We ran r²SCAN on filled skutterudite CaRu4As12 and found that its mean Bader charge on calcium atoms is 1.48 e, its mean Bader charge on ruthenium atoms is -0.07 e and its mean Bader charge on arsenic atoms is -0.10 e.
When LaZn3As3 [Ama2] is calculated with r²SCAN, the energy separation between the two highest valence bands is 0.00 eV.
We ran r²SCAN on Li3Sc2USe6 [C2/m] and found that its E_hull is 21 meV per atom, its E_coh per atom is 4.52 eV per atom, its ρ is 5.17 g/cm^3 and its DFT+SOC formation energy is -1.723 eV per atom.
When a randomly substituted solid solution of As2S1.875Se1.125 [P2_1/c] is calculated with r²SCAN+rVV10, the formation enthalpy is -0.15 eV per atom.